First-principles data

## Zn7Mg2Sr3 in R-3m, rhombohedral
r²SCAN results
bulk elastic modulus: 45 GPa

## Pb31GeSe32 in R3m, rhombohedral
LDA results
bulk elastic modulus: 56 GPa